## La6Mg23Sb in Fm-3m, La 3d core level, reference: fcc lanthanum, in space group 225
DFT-r2SCAN results
core-level shift in the initial-state approximation: 0.48 eV

## full-Heusler Pd2TiSn
BLYP results
enthalpy of formation: -0.47 eV/atom

## GdI2Cl in C2/m
DFT-HSE06 results
calculated smallest direct gap: 3.89 eV
calculated electronic band gap Eg with SOC included: 3.45 eV

## Au2CdSiTe4 in I-4, on the lattice of Au2ZnSiTe4
DFT-r2SCAN results
remark: without LO-TO splitting
top zone-centre optical mode: 341 1/cm

## Zr2FeH5 in P4/ncc
DFT-r2SCAN results
total magnetic moment per atom: 0.00 μB per atom

## (100) Cu3Al5 surface in C2/m, 9.2 Å film
DFT-r2SCAN results
remark: doubtful
density of states within about 0.2 eV of the Fermi energy: 0.243 states/eV per atom

## KCrTeO6 in P312
DFT-HSE06 results
calculated bandgap: 2.55 eV

## SrPtZn2 in R3m
DFT-r2SCAN results
optical reflectivity R at 450 nm: 46 %
optical reflectivity R at 550 nm: 61 %
optical reflectivity R at 633 nm: 65 %
optical reflectivity R at 650 nm: 65 %

## In3Al2N3Sb2 in R3m
DFT-r2SCAN results
lowest zone-center optical phonon frequency (negative if imaginary): 20.26 1/cm

## Pnma MoGe2(001) on Fm-3m Li2Se(110)
r2SCAN+rVV10 results
remark: this method failed a lab check: work of separation
interfacial work of separation: 0.78 J/m²

## Au5InSb2 in P2_1/m
DFT-r2SCAN results
plasma frequency: 4.31 eV
Fermi-surface rms average of vF: 7.26 ×10⁵ m/s
ρλ: 20.6 ×10⁻¹⁶ Ω m²
ωp,min: 4.04 eV
maximum Drude plasma frequency: 4.80 eV
ρλ product along the best axis: 16.9 ×10⁻¹⁶ Ω m²

## MgInSn4 in C2/m
DFT-r2SCAN results
electronic density of states N(EF) with SO coupling: 0.46 per eV per atom

## SrPt2AlSi in I-4m2
DFT-r2SCAN results
Im ε_inter at ħω = 3 eV: 5.7
Im ε_inter at ħω = 5 eV: 4.3

## K4HCl3 in Cmmm
r2SCAN+rVV10 results
electron DOS effective mass: 1.5 m_e
effective density of states in the conduction band at 300 K: 4.5e+19 per cm³
energy separation to the next conduction band: 0.63 eV
hole effective mass: 7.3 m_e
effective hole mass for density of states calculations: 11 m_e
VB effective density of states at 300 K: 8.6e+20 per cm³

## RuCu3Zn4 in P4/mmm
DFT-r2SCAN results
ε1 at 633 nm: -5.2
ε″(633 nm): 23

## SrAg2Au2 in I4/mmm
LDA (VWN) results
density of states within about 0.2 eV of the Fermi energy: 0.397 states/eV per atom